Computed values

Calculations on Tc3W4MnCs4O18F6 (P1) with r2SCAN+U yield a formation energy from the elements of -2.31 eV atom⁻¹.

With vdW-DF3-opt1, we obtain for ZrTe (zirconium monotelluride) (P4/nmm) (+2.4% equibiaxial strain in (001)) (remark: doubtful) a lowest zone-center optical phonon frequency (negative if imaginary) of 45.11 cm-1.

With r2SCAN, we obtain for Cu4Al (P213) an intrinsic resistivity at 300 K of 17.0 μΩ cm.

Calculations on ZnAuAg2Ca4 (R-3m) with r2SCAN yield a shear modulus of elasticity of 15.4 GPa, a Young's modulus of elasticity of 41.4 GPa, a lateral contraction ratio ν of 0.34, a mass density of 5.43 g/cm³, a K of 43.3 GPa and a Ranganathan–Ostoja-Starzewski anisotropy index of 0.02.